Computed values

With DFT-r2SCAN, we obtain for Pd₈Cr (I4/mmm, #139) a ΔE_f of -0.08 eV per atom.
With DFT-r2SCAN, we obtain for V2Zn2Ga (Cmcm) a N(E_F) of 0.38 per eV per atom.
With DFT-HSE06, we obtain for SnSr₆S₈ (Fm-3m, #225) (same cell size and shape as Ca₆SnS₈) a calculated min. direct gap of 1.984 eV.
Calculations on NiCuPt₁₀ (Imm2, #44) with DFT-PBEsol yield a ΔE_f of 0.03 eV per atom.
With r²SCAN+rVV10, we obtain for Cd₂KCs₂Cl₇ (I4/mmm, #139) a mean Cs Bader volume of 38.1 Å3, a mean K Bader volume of 23.8 Å3, a mean Cd Bader volume of 15.2 Å3 and a mean Cl Bader volume of 32.2 Å3.
Calculations on CuYSrSe₃ (Cmcm, #63) with DFT-r2SCAN yield a ⟨q_Bader⟩(Sr) of 1.54 e, a ⟨q_Bader⟩(Y) of 1.95 e, a ⟨q_Bader⟩(Cu) of 0.28 e and a ⟨q_Bader⟩(Se) of -1.26 e.
Calculations on RuCoScY (F-43m, #216) with DFT-r2SCAN yield an asymptotic Curie temperature of -389 K.
Calculations on InCaAs (P4/nmm, #129) with r²SCAN+rVV10 yield a worst-axis resistivity scaling figure of merit ρ_0 × λ of 53.7 ×10⁻¹⁶ Ω m².
With DFT-PBEsol, we obtain for ordered In₀.₂₅Ga₀.₇₅N (Pmm2, #25) a ΔE_f of -0.40 eV per atom.
Calculations on UBa₃LiS₆ (R-3c, #167) with r²SCAN+rVV10 yield a ⟨q_Bader⟩(Li) of 0.92 e, a ⟨q_Bader⟩(Ba) of 1.49 e, a ⟨q_Bader⟩(U) of 2.12 e and a ⟨q_Bader⟩(S) of -1.25 e.
Calculations on NbBa₅N₅ (Pbcm, #57) with DFT-r2SCAN yield a 44 component of the elastic stiffness tensor in Voigt notation of 21.2 GPa, a 55 component of the elastic stiffness tensor in Voigt notation of 25.6 GPa and a 66 component of the elastic stiffness tensor in Voigt notation of 17.2 GPa.
Calculations on Ta₂FeZn₂O₈ (C2/c, #15) with r²SCAN+U yield a 11 component of the elastic stiffness tensor in Voigt notation of 197 GPa, a 12 component of the elastic stiffness tensor in Voigt notation of 114 GPa, a 13 component of the elastic stiffness tensor in Voigt notation of 81.5 GPa, a 22 component of the elastic stiffness tensor in Voigt notation of 252 GPa, a 23 component of the elastic stiffness tensor in Voigt notation of 125 GPa and a 33 component of the elastic stiffness tensor in Voigt notation of 248 GPa.